Calculated properties

| crystal | symmetry | system | method | AMSET-calculated electron mobility μe at 300 K [cm²/Vs] | electron drift mobility along the second-best axis at T = 300 K from AMSET [cm²/Vs] | POP share of the total electron scattering rate at 300 K (pure crystal) [%] | 1/τ_POP (electrons, pure crystal, 300 K) [per ps] | AMSET-calculated mobility at 300 K for an electron concentration of 10¹⁹ cm⁻³ [cm²/Vs] | electrical conductivity at an electron concentration of 10¹⁹ cm⁻³ and 300 K (AMSET) [S/cm] |
|---|---|---|---|---|---|---|---|---|---|
| MgSb2Te4 | R-3m | temperature: 300, bands: hse06, carriers: electrons, doping: 19 | AMSET without the carriers' screening of phonons (r²SCAN's bands fitted to HSE06's, with spin-orbit coupling) | 174 | 206 | 95 | 41.2 | 151 | 241 |